First-principles data

r²SCAN+rVV10 gives monoclinic Sb<sub>3</sub>TeSe<sub>6</sub> [#11] (remark: has imaginary modes; without LO-TO splitting) a highest-frequency Γ mode without LO–TO splitting of 221 1/cm.

HISS gives tetragonal NiCuTi<sub>4</sub> [#123] (remark: without LO-TO splitting) a highest-frequency Γ mode without LO–TO splitting of 329 1/cm.